Computed values

r2SCAN run on Ni5Sn (C2/m) finished: magnetic moment = 1.7 μB per formula unit
HSE12s run on Cu₄PtCo (P3̄m1, trigonal) (remark: another spin order may be lower) finished: net moment per formula unit = 1.97 μB
BEEF-vdW run on Al₂Co₅Ti₃ (P4/mmm, tetragonal) (remark: another spin order may be lower) finished: net magnetic moment = 2.76 μB/formula unit
r2SCAN run on CdAg₂Pd (P4/mmm, tetragonal) finished: total magnetic moment = 0.00 μB/formula unit
r2SCAN run on Ta₃NiBi₁₂O₂₈ (P1, triclinic) (remark: the magnetic order is undecided) finished: net magnetic moment = 1.00 μB/formula unit
r2SCAN run on MoZr₃N₆ (Cmc2₁, orthorhombic) finished: total magnetic moment = 0.00 μB per formula unit
r2SCAN run on In₉Ni₂K (P6/mmm, hexagonal) finished: net magnetic moment = 0.00 μB/formula unit
r2SCAN+rVV10 run on InAgTe₂ (Pmc2₁, orthorhombic) finished: total spin moment = 0.00 μB per formula unit
PBE0 run on Ni₁₂Yb₂P₇ (P6̄, hexagonal) finished: magnetic moment = 0.00 μB/formula unit
r2SCAN run on Mn₂LiTe₃ (P6₃22, hexagonal) finished: magnetic moment = 9.0 μB per formula unit
r2SCAN run on Mg2IrAu (Fm-3m) finished: total spin moment = 0.00 μB per formula unit
r2SCAN run on Y8Al3N6 (P-3m1) finished: total spin moment = 0.00 μB/formula unit
r2SCAN run on VTi₂Li₂N₅ (Cm, monoclinic) finished: magnetic moment = 0.00 μB per formula unit
revPBE run on TaMn (Pmmn, orthorhombic) (remark: not the ground state) finished: magnetic moment per formula unit = 2.44 μB
PBEsol run on ErAgIn (P-62m) (remark: another spin order may be lower) finished: magnetic moment = 2.58 μB per formula unit
r2SCAN run on AgTiO2F (I4/mcm) finished: total magnetic moment = 0.00 μB per formula unit